| Formula | Symmetry | Method | Heat capacity at constant pressure at 300 K by a learned potential [J/(mol K)] |
|---|---|---|---|
| Hg3In4 | No. 220 | a learned potential, quasi-harmonic to first order, at constant pressure, on a structure that the potential relaxed and DFT didn't | 183.4 |
| V5Ni4P4 | No. 87 | a learned potential, quasi-harmonic to first order, at constant pressure, on a structure that the potential relaxed and DFT didn't | 283 |
| MoAlSi | No. 153 | PET-OMAD, quasi-harmonic to first order, at constant pressure (on a structure that the potential relaxed and DFT didn't) | 65.7 |
| MgSn2F6 | No. 14 | a learned potential, quasi-harmonic to first order, at constant pressure, on a structure that the potential relaxed and DFT didn't | 196.2 |
| NdNi2As2 | P4/nmm | a learned potential, quasi-harmonic to first order, at constant pressure, on a structure that the potential relaxed and DFT didn't | 120.5 |
| AcB2C2 | P4/mbm | PET-OMat, quasi-harmonic to first order, at constant pressure (on a structure that the potential relaxed and DFT didn't) | 74.5 |
| KInTe2 | No. 140 | PET-OMAD, quasi-harmonic to first order, at constant pressure (on a structure that the potential relaxed and DFT didn't) | 99.2 |
| La2Al3Ge4 | Cmce | a learned potential, quasi-harmonic to first order, at constant pressure, on a structure that the potential relaxed and DFT didn't | 218.7 |
| LaPt3P | No. 129 | a learned potential, quasi-harmonic to first order, at constant pressure, on a structure that the potential relaxed and DFT didn't | 120.0 |
| Mg2Ni3Be | R-3m | a learned potential, quasi-harmonic to first order, at constant pressure, on a structure that the potential relaxed and DFT didn't | 135.6 |
| NaTmPb2 | No. 123 | PET-OMat, quasi-harmonic to first order, at constant pressure (on a structure that the potential relaxed and DFT didn't) | 99.6 |
| Cu5Te2Br | No. 62 | a learned potential, quasi-harmonic to first order, at constant pressure, on a structure that the potential relaxed and DFT didn't | 196.8 |
| YbAgAs | No. 189 | PET-OMat, quasi-harmonic to first order, at constant pressure (on a structure that the potential relaxed and DFT didn't) | 75.6 |
| NaNbTe2 | No. 194 | PET-MAD, quasi-harmonic to first order, at constant pressure (on a structure that the potential relaxed and DFT didn't) | 96.8 |
| ZrMoP | P-62m | PET-OMAD, quasi-harmonic to first order, at constant pressure (on a structure that the potential relaxed and DFT didn't) | 67.8 |
| Pr2MgAu5Cd2 | No. 166 | a learned potential, quasi-harmonic to first order, at constant pressure, on a structure that the potential relaxed and DFT didn't | 251 |